First-principles data

At the r2SCAN+U+rVV10 level, CdCl2-type manganese dichloride shows a net moment of 0.00 μB per formula unit. At the r2SCAN level, CaCuO2 [P2_1/m] shows a total magnetic moment of 0.00 μB/formula unit. At the r2SCAN level, V4B3N [Cmcm] shows a net moment per formula unit of 0.00 μB. At the r2SCAN level, Fe4Zn [Fmmm] (remark: the magnetic order is undecided) shows a net magnetic moment per formula unit of 10.55 μB. According to r2SCAN+U, MgNiSi2O6 [C2/c] has a magnetic moment of 0.00 μB per formula unit. According to r2SCAN+rVV10, CrFe3As3 [C2/m] has a magnetic moment of 0.00 μB/formula unit. At the r2SCAN+rVV10 level, BeGa2S4 [I-4] shows a magnetic moment of 0.00 μB/formula unit. At the r2SCAN+rVV10 level, K2BaTe2 [P-3m1] shows a net magnetic moment of 0.00 μB per formula unit.